Computed values

Formula & Space group & System & Theory & Remark & Result \\
\hline
Mg4Te3S & P-43m & - & PET-MAD-S 1.6 (machine-learned potential) & - & arithmetic mean of the Voigt and Reuss shear moduli 15.23 GPa; modulus of elasticity (Hill average) 40.54 GPa; highest Γ-point phonon frequency of the simulation cell 297.6 cm-1; enthalpy of mixing ΔH_mix from the F-43m end members MgTe and MgS 30.78 meV atom⁻¹; Poisson's ratio (Voigt–Reuss–Hill average) 0.331; aggregate compressional wave velocity V_P 4.164 km s⁻¹ \\
Ti2NbPd & P4/mmm & - & PET-OMat-S (machine-learned potential) & - & arithmetic mean of the Voigt and Reuss shear moduli 40.55 GPa; modulus of elasticity (Hill average) 111.2 GPa; elastic tensor component C11 177.3 GPa; elastic tensor component C12 148.7 GPa; elastic tensor component C13 107.5 GPa; elastic tensor component C33 208.7 GPa \\
KAgH3 & I4/mmm & - & PBEsol & - & arithmetic mean of the Voigt and Reuss shear moduli 15.44 GPa; modulus of elasticity (Hill average) 36.58 GPa; elastic tensor component C11 56.19 GPa; elastic tensor component C12 5.24 GPa; elastic tensor component C13 7.78 GPa; elastic tensor component C33 27.86 GPa \\
WNbRuCu & P2/m & - & MACE-MPA-0 (machine-learned potential) & - & arithmetic mean of the Voigt and Reuss shear moduli 61.71 GPa; modulus of elasticity (Hill average) 170.6 GPa; Poisson's ratio (Voigt–Reuss–Hill average) 0.382; aggregate compressional wave velocity V_P 5.155 km s⁻¹; transverse wave speed c_T in a polycrystalline solid 2.251 km s⁻¹; θ_D from elastic constants 306.6 K \\
Ti3Ru4Ta & Pmmm & - & MACE-MPA-0 (machine-learned potential) & - & arithmetic mean of the Voigt and Reuss shear moduli 82.66 GPa; modulus of elasticity (Hill average) 221.3 GPa; Poisson's ratio (Voigt–Reuss–Hill average) 0.339; aggregate compressional wave velocity V_P 5.771 km s⁻¹; transverse wave speed c_T in a polycrystalline solid 2.849 km s⁻¹; θ_D from elastic constants 387.4 K \\
TiSiO4 & I-4m2 & - & AM05 & - & arithmetic mean of the Voigt and Reuss shear moduli 91.66 GPa; modulus of elasticity (Hill average) 240.0 GPa; elastic tensor component C11 388.2 GPa; elastic tensor component C12 120.0 GPa; elastic tensor component C13 146.5 GPa \\
LaInS2 & P63/mmc & - & MACE-MPA-0 (machine-learned potential) & - & arithmetic mean of the Voigt and Reuss shear moduli 16.08 GPa; modulus of elasticity (Hill average) 40.73 GPa; elastic tensor component C11 65.03 GPa; elastic tensor component C12 23.48 GPa; elastic tensor component C13 13.92 GPa; elastic tensor component C33 39.69 GPa \\
Mg6SiGe3 & Imma & - & SevenNet-l3i5 (machine-learned potential) & - & arithmetic mean of the Voigt and Reuss shear moduli 12.68 GPa; modulus of elasticity (Hill average) 35.18 GPa; highest Γ-point phonon frequency of the simulation cell 258.8 cm-1; energy difference ΔE with respect to the Amm2 ordered configuration 0.778 meV atom⁻¹; Poisson's ratio (Voigt–Reuss–Hill average) 0.388; aggregate compressional wave velocity V_P 4.604 km s⁻¹ \\
LaYRu2CSi2 & Cm & - & PET-OMat-S (machine-learned potential) & - & arithmetic mean of the Voigt and Reuss shear moduli 60.79 GPa; modulus of elasticity (Hill average) 153.7 GPa; Poisson's ratio (Voigt–Reuss–Hill average) 0.264; aggregate compressional wave velocity V_P 5.355 km s⁻¹; transverse wave speed c_T in a polycrystalline solid 3.032 km s⁻¹; θ_D from elastic constants 384.0 K \\
half-Heusler ScPtSb & F-43m & - & PBEsol & - & arithmetic mean of the Voigt and Reuss shear moduli 59.03 GPa; modulus of elasticity (Hill average) 153.1 GPa; elastic tensor component C11 190.2 GPa; elastic tensor component C12 93.40 GPa; elastic tensor component C44 67.39 GPa; Poisson's ratio (Voigt–Reuss–Hill average) 0.297 \\
RbKO2 & Aem2 & 1 + 1 superlattice & SevenNet-0 (machine-learned potential) & - & arithmetic mean of the Voigt and Reuss shear moduli 15.31 GPa; modulus of elasticity (Hill average) 39.64 GPa; highest Γ-point phonon frequency of the simulation cell 798.2 cm-1; Poisson's ratio (Voigt–Reuss–Hill average) 0.294; aggregate compressional wave velocity V_P 4.154 km s⁻¹; transverse wave speed c_T in a polycrystalline solid 2.243 km s⁻¹ \\
MnCo2Ni & I-4m2 & - & SevenNet-l3i5 (machine-learned potential) & - & arithmetic mean of the Voigt and Reuss shear moduli 83.08 GPa; modulus of elasticity (Hill average) 217.4 GPa; elastic tensor component C11 252.5 GPa; elastic tensor component C12 138.6 GPa; elastic tensor component C13 173.9 GPa; elastic tensor component C33 223.4 GPa \\
PdTl2Cl6 & Fm-3m & - & MACE-MPA-0 (machine-learned potential) & - & arithmetic mean of the Voigt and Reuss shear moduli 6.10 GPa; modulus of elasticity (Hill average) 16.08 GPa; elastic tensor component C11 21.57 GPa; elastic tensor component C12 11.35 GPa; elastic tensor component C44 6.86 GPa; Poisson's ratio (Voigt–Reuss–Hill average) 0.318 \\
Mg3ZnSe4 & Cmmm & - & SevenNet-0 (machine-learned potential) & - & arithmetic mean of the Voigt and Reuss shear moduli 28.25 GPa; modulus of elasticity (Hill average) 74.41 GPa; Poisson's ratio (Voigt–Reuss–Hill average) 0.317; aggregate compressional wave velocity V_P 4.804 km s⁻¹; transverse wave speed c_T in a polycrystalline solid 2.486 km s⁻¹; θ_D from elastic constants 302.1 K \\
Mn2GeS4 & I-42m & - & SevenNet-l3i5 (machine-learned potential) & doubtful: it relaxed to a cell whose proportions differ from the given one's by over 8% & arithmetic mean of the Voigt and Reuss shear moduli 13.17 GPa; modulus of elasticity (Hill average) 35.73 GPa; Poisson's ratio (Voigt–Reuss–Hill average) 0.356; aggregate compressional wave velocity V_P 4.379 km s⁻¹; transverse wave speed c_T in a polycrystalline solid 2.070 km s⁻¹; θ_D from elastic constants 240.5 K \\
Mg2Sc2Pd3Pt9 & Fmm2 & - & PET-OMAD-S (machine-learned potential) & - & arithmetic mean of the Voigt and Reuss shear moduli 80.62 GPa; modulus of elasticity (Hill average) 213.0 GPa; energy difference ΔE with respect to the I4/mmm ordered configuration 2.192 meV atom⁻¹; Poisson's ratio (Voigt–Reuss–Hill average) 0.321; aggregate compressional wave velocity V_P 4.490 km s⁻¹; transverse wave speed c_T in a polycrystalline solid 2.305 km s⁻¹ \\